DFT results

## LiSrYMg<sub>3</sub>N<sub>4</sub> (space group Pc, No. 7)
r²SCAN results
unit cell volume: 265.0 Å³
number of formula units Z: 2
volume per atom: 13.25 Å³